## Hg6STe5 (space group C222)
Stillinger-Weber (force field) results
volume of the conventional unit cell: 770.6 Å³
number of formula units Z: 2

## Ho2Hf2O7 (space group Fd-3m)
r²SCAN results
unit cell volume: 1129 Å³
number of formula units Z: 8
volume per atom: 12.83 Å³

## Sr3SnS (space group Pm-3m)
r²SCAN results
unit cell volume: 180.0 Å³
number of atoms in the cell: 5

## Mg3Ti2 (space group R-3m)
SevenNet-l3i5 (machine-learned potential) results
unit cell volume (hexagonal axes, 15 atoms): 304.0 Å³

## HgZnSeTe (space group R3m)
GGA-PBE results
unit-cell volume (hexagonal axes): 294.0 Å³
number of formula units Z: 3

## VTa2Nb2 (space group P-1)
PET-OMAD-S (machine-learned potential) results
conventional cell volume: 83.74 Å³
number of atoms in the cell: 5

## RbTaBr3 (space group P6_3/mmc)
r²SCAN results
unit cell volume: 301.5 Å³
number of atoms in the cell: 10

## ordered Zr0.5Ti1.5CoNiGe2 (space group Pm)
GGA-PBEsol results
unit cell volume (12 atoms): 166.4 Å³

## RaAu2F6 (space group Immm)
HSE results
volume of the unit cell (Z = 2): 336.6 Å³

## In3P2Sb (space group P3m1)
GGA-PBEsol results
unit-cell volume (Z = 1): 169.8 Å³

## LuYOsCu (space group F-43m)
r²SCAN results
unit cell volume (16 atoms): 309.0 Å³

## Al4NPAs2 (space group Amm2)
PET-OMat-S (machine-learned potential) results
conventional cell volume (Z = 2): 304.6 Å³

## EuMn2As2 (space group P-3m1)
GGA-PBEsol results
remark: not the ground state
cell volume V: 91.86 Å³
number of atoms in the cell: 5

## ZrMnSi2 (space group Pmn2_1)
PET-OMat-S (machine-learned potential) results
volume of the conventional unit cell: 117.8 Å³
number of atoms in the cell: 8

## TiO2 (space group P6222)
Buckingham (force field) results
conventional cell volume (Z = 3): 192.6 Å³

## KYSTe (space group R3m)
r²SCAN results
volume of the unit cell (hexagonal axes): 365.3 Å³
number of formula units Z: 3
volume per atom: 30.44 Å³

## IrCo2PdGa4 (space group R-3m)
r²SCAN results
unit cell volume (hexagonal axes, 24 atoms): 316.5 Å³
volume per atom: 13.19 Å³

## CsInO2 (space group R-3m)
LDA results
unit cell volume (hexagonal axes, 12 atoms): 197.6 Å³

## KRhS2 (space group P-3m1)
vdW-DF-cx results
conventional cell volume (Z = 1): 80.14 Å³

## NS2 (space group Im-3)
rVV10 results
unit-cell volume (36 atoms): 750.1 Å³

## ZrFe6Ge6 (space group P6/mmm)
SevenNet-0 (machine-learned potential) results
cell volume V: 180.0 Å³
number of formula units Z: 1
volume per atom: 13.85 Å³

## GaVI4 (space group P2/m)
r2SCAN+U+rVV10 results
conventional cell volume (Z = 1): 200.2 Å³
volume per atom: 33.36 Å³

## Ba5Sb2O2 (space group Cc)
r2SCAN+rVV10 results
unit cell volume (Z = 4): 1250 Å³
volume per atom: 34.71 Å³

## AlCl3 (space group C2/m)
PBE+D3(BJ) results
cell volume V (Z = 4): 356.7 Å³
volume per atom: 22.30 Å³